r2SCAN+rVV10 predicts that As$_{2}$Pb$_{2}$S$_{6}$Sn (space group P$\bar{3}$) has a volume of the unit cell of 281.1 Å³, a number of atoms in the cell of 11 and a volume per atom of 25.55 Å³.